Computed values

At the r²SCAN level, CuTa2Te4 (Pm) shows an energy above the convex hull of 49 meV/atom, a cohesive energy of the solid of 4.46 eV/atom, a density of states at the Fermi level of 0.42 per eV per atom, an unrenormalised electronic heat capacity coefficient of 6.86 mJ/(mol K²), a ρ_calc of 8.99 g/cm³ and a spin-orbit-corrected formation energy per atom of -0.333 eV/atom. At the r²SCAN level, Sr4GeN4 (C2/c) shows a vibrational contribution to the entropy at 50 K of 21.6 J/(mol K), a vibrational contribution to the entropy at 100 K of 72.9 J/(mol K), a vibrational contribution to the entropy at 200 K of 166.5 J/(mol K), a vibrational contribution to the entropy at 298 K of 237.6 J/(mol K), a vibrational contribution to the entropy at 600 K of 380.7 J/(mol K) and a vibrational contribution to the entropy at 1000 K of 492.3 J/(mol K). At the PBEsol+DMFT level, PtRuTa2 (Cmmm) shows a Sommerfeld coefficient of 4.936 mJ/(mol K²). At the r²SCAN level, NiLa4Ge2 (P21/m) shows an energy above the convex hull of 89 meV/atom, a cohesive energy of the solid of 4.66 eV/atom, a density of states at the Fermi level of 0.47 per eV per atom, an unrenormalised electronic heat capacity coefficient of 7.77 mJ/(mol K²) and a ρ_calc of 6.40 g/cm³. According to r²SCAN, Al5Mg3Sr4 (P63/mmc) has an energy above the convex hull of 14 meV/atom, a cohesive energy of the solid of 2.74 eV/atom, a density of states at the Fermi level of 0.42 per eV per atom, an unrenormalised electronic heat capacity coefficient of 12.0 mJ/(mol K²) and a ρ_calc of 2.94 g/cm³. At the r²SCAN level, MgCuGa5 (P4/mmm) shows an energy above the convex hull of 86 meV/atom, a cohesive energy of the solid of 2.85 eV/atom, a density of states at the Fermi level of 0.32 per eV per atom, an unrenormalised electronic heat capacity coefficient of 5.32 mJ/(mol K²) and a ρ_calc of 6.07 g/cm³. According to PBEsol+DMFT, hexagonal Fe3Ge (ε_[0001] = -1.2%, uniaxial) has a Sommerfeld coefficient of 97.80 mJ/(mol K²). At the r²SCAN level, Zn3V4Hf2C3 (C2/c) shows an energy above the convex hull of 0.0 meV/atom, a cohesive energy of the solid of 5.49 eV/atom, a density of states at the Fermi level of 0.43 per eV per atom, an unrenormalised electronic heat capacity coefficient of 12.1 mJ/(mol K²), a ρ_calc of 8.61 g/cm³ and a spin-orbit-corrected formation energy per atom of -0.596 eV/atom. At the r2SCAN+rVV10 level, CdBa2Br6 (P21/c) shows a vibrational contribution to the entropy at 50 K of 88.2 J/(mol K), a vibrational contribution to the entropy at 100 K of 202.5 J/(mol K), a vibrational contribution to the entropy at 200 K of 344.7 J/(mol K), a vibrational contribution to the entropy at 298 K of 432.0 J/(mol K), a vibrational contribution to the entropy at 600 K of 586.8 J/(mol K) and a vibrational contribution to the entropy at 1000 K of 701.1 J/(mol K). At the r²SCAN level, RhY4 (I4/m) shows an energy above the convex hull of 70 meV/atom, a cohesive energy of the solid of 4.73 eV/atom, a density of states at the Fermi level of 0.82 per eV per atom, an unrenormalised electronic heat capacity coefficient of 9.70 mJ/(mol K²) and a ρ_calc of 5.42 g/cm³. According to PBEsol+DMFT, Sn2Ru (I4/mcm) has a Sommerfeld coefficient of 4.914 mJ/(mol K²). According to r2SCAN+U, Ni3Mg5O8 (R-3m) has a vibrational contribution to the entropy at 50 K of 3 J/(mol K), a vibrational contribution to the entropy at 100 K of 32 J/(mol K), a vibrational contribution to the entropy at 200 K of 138 J/(mol K), a vibrational contribution to the entropy at 298 K of 245 J/(mol K), a vibrational contribution to the entropy at 600 K of 485 J/(mol K) and a vibrational contribution to the entropy at 1000 K of 678 J/(mol K). According to PBEsol+DMFT, Fe4Co3PdB4 (Amm2) has a Sommerfeld coefficient of 153.4 mJ/(mol K²). At the PBEsol+DMFT level, Pd3Pb (Pm-3m) shows a Sommerfeld coefficient of 1.012 mJ/(mol K²). According to PBEsol+DMFT, a (1 1 0) slab of RhCr5 (P4/mmm) (film thickness 8.0 Å) has a Sommerfeld coefficient of 54.372 mJ/(mol K²). According to r2SCAN+U, Y3VO8H3 (P21/m) has a vibrational contribution to the entropy at 50 K of 10 J/(mol K), a vibrational contribution to the entropy at 100 K of 51 J/(mol K), a vibrational contribution to the entropy at 200 K of 153 J/(mol K), a vibrational contribution to the entropy at 298 K of 244 J/(mol K), a vibrational contribution to the entropy at 600 K of 448 J/(mol K) and a vibrational contribution to the entropy at 1000 K of 618 J/(mol K). According to r²SCAN, AlAu2 (Pnma) has a vibrational contribution to the entropy at 50 K of 25.5 J/(mol K), a vibrational contribution to the entropy at 100 K of 57.3 J/(mol K), a vibrational contribution to the entropy at 200 K of 101.1 J/(mol K), a vibrational contribution to the entropy at 298 K of 129.0 J/(mol K), a vibrational contribution to the entropy at 600 K of 180.3 J/(mol K) and a vibrational contribution to the entropy at 1000 K of 218.1 J/(mol K). According to PBEsol+DMFT, a (1 0 0) slab of VTiS3 (P21/m) (film thickness 11.4 Å) has a Sommerfeld coefficient of 29.145 mJ/(mol K²). According to r²SCAN, AuLa3Ge2 (Pnma) has an energy above the convex hull of 63 meV/atom, a cohesive energy of the solid of 4.73 eV/atom, a density of states at the Fermi level of 0.48 per eV per atom, an unrenormalised electronic heat capacity coefficient of 6.78 mJ/(mol K²), a ρ_calc of 7.50 g/cm³ and a spin-orbit-corrected formation energy per atom of -0.911 eV/atom. According to PBEsol+DMFT, Sr2RuCuZn6 (C2/m) has a Sommerfeld coefficient of 12.99 mJ/(mol K²). At the PBEsol+DMFT level, Ni5Pt2 (C2/m) shows a Sommerfeld coefficient of 74.13 mJ/(mol K²). At the r²SCAN level, YB (P4/mmm) shows an energy above the convex hull of 97 meV/atom, a cohesive energy of the solid of 5.53 eV/atom, a density of states at the Fermi level of 0.35 per eV per atom, an unrenormalised electronic heat capacity coefficient of 1.64 mJ/(mol K²) and a ρ_calc of 4.47 g/cm³. According to r²SCAN, Ti3In2Se6 (P-1) has an energy above the convex hull of 53 meV/atom, a cohesive energy of the solid of 4.16 eV/atom, a density of states at the Fermi level of 0.21 per eV per atom, an unrenormalised electronic heat capacity coefficient of 5.4 mJ/(mol K²) and a ρ_calc of 5.26 g/cm³. According to r2SCAN+rVV10, Mn2LaBaSe5 (P4/mmm) has an energy above the convex hull of 66 meV/atom, a cohesive energy of the solid of 4.56 eV/atom, a density of states at the Fermi level of 0.12 per eV per atom, an unrenormalised electronic heat capacity coefficient of 2.43 mJ/(mol K²) and a ρ_calc of 5.51 g/cm³.